First-principles data

When AsK2Mg2Sb [P4mm] is calculated with r2SCAN+rVV10 shifted to the HSE06 gap, the n_∞ is 2.62, the clamped-ion dielectric permittivity ε(∞) is 6.86, the RI at 589 nm is 3.01, the birefringence Δn at long wavelengths is 0.053, the Δn at 589 nm is 0.048 and the lowest photon energy with direct absorption coefficient α_dir ≥ 1 μm⁻¹ is 1.88 eV. We ran PET-OMAD-S (machine-learned potential) on Al2AsGa6P2Sb5 [Cm] and found that its Debye characteristic temperature from elastic data is 279.1 K. We ran PBEsol on IrNaSe2 [R-3m] and found that its elastic stiffness coefficient c13 is 36.60 GPa, its elastic stiffness coefficient c33 is 58.24 GPa, its elastic stiffness coefficient c44 is 21.09 GPa, its isotropic Poisson ratio (VRH) is 0.287, its polycrystalline longitudinal sound velocity is 3.614 km s⁻¹ and its speed of sound (shear waves, polycrystal) is 1.974 km s⁻¹. When BiCu2O4Y [P-3m1] (1 + 1 superlattice) is calculated with HSE06, the volumetric mass density is 6.259 g/cm3, the average nearest-neighbour interatomic distance is 1.951 Å, the lattice parameter a is 3.597 Å, the unit-cell edge length c is 11.57 Å, the average distance from Y to its 6 nearest neighbors is 2.302 Å and the average distance from Bi to its 6 nearest neighbors is 2.372 Å. We ran r2SCAN on Zr2PdGa [P4/mmm] and found that its ħω_p (intraband, unscreened) is 5.39 eV, its lowest bare plasma energy over all polarisations is 4.36 eV, its first (lowest) plasmon energy is 15.02 eV, its −ε_1/ε_2 at 633 nm is 0.66, its absorptance averaged over the solar spectrum in the opaque limit is 35 % and its luminous transmittance of a 10 nm thick film is 37 %. We ran HSE06 on the (100) facet of Ag4Sr [I4/mmm] (8.6 Å film) (remark: doubtful: it includes the strain energy of another functional's geometry) and found that its surface energy per unit area is 0.63 J m⁻². When N3TiW [C2/c] is calculated with r2SCAN, the volumetric mass density is 8.30 g/cm3, the cohesive energy is 6.36 eV atom⁻¹ and the DOS at E_F is 0.04 per eV per atom. We ran r2SCAN+rVV10 on C14H19NO3 [P21] and found that its electric field gradient (EFG) V_zz at nitrogen nuclei is -7.72 ×10²¹ V/m², its (V_xx − V_yy)/V_zz at the N site is 0.12, its magnitude of e²qQ/h at the N site is 3.81 MHz and its maximum nitrogen nuclear quadrupole resonance (NQR) frequency is 2.98 MHz. When Nb2CS2 [R-3m] is calculated with r2SCAN+rVV10, the occupation n_4d per Nb atom is 3.9, the occupation n_2p per C atom is 3.2, the band center ε_2p − E_F of occupied C states is -4.59 eV, the occupation n_3p per S atom is 4.4 and the band center ε_3p − E_F of occupied S states is -3.41 eV. We ran r2SCAN on Co3Zn4 [I4/mmm] and found that its ħω_p (intraband, unscreened) is 6.50 eV, its lowest bare plasma energy over all polarisations is 6.01 eV, its first (lowest) plasmon energy is 13.95 eV, its −ε_1/ε_2 at 633 nm is 0.31, its absorptance averaged over the solar spectrum in the opaque limit is 33 % and its luminous transmittance of a 10 nm thick film is 22 %. We ran r2SCAN on Sc2RuGa [P4/mmm] and found that its reflectivity at 450 nm is 49 %, its reflectivity at 550 nm is 50 %, its reflectivity at 633 nm is 55 % and its reflectivity at 650 nm is 56 %. We ran r2SCAN with spin–orbit coupling on Y5CoZn4 [P4/mmm] and found that its m_L(Co) with spins along the c direction is 0.058 Bohr magnetons and its Co orbital moment for magnetization along the a axis is 0.059 Bohr magnetons.